Computed values

Within HISS, Na3LiNpO5 [Cm] is found to have a conventional cell volume (20 atoms) of 244.9 Å³.

Within HSE06, NiWSe4 [P2/c, No. 13] is found to have a conventional cell volume of 224.9 Å³ and a number of formula units Z of 2.

β-tin elemental silicon was studied in vdW-DF-cx, where its conventional cell volume equals 62.10 Å³ and its number of atoms in the cell equals 4.

FeRh5Ga4 [P4/mmm, No. 123] was studied in PET-OMat-S (machine-learned potential), where its conventional cell volume equals 139.1 Å³ and its number of formula units Z equals 1.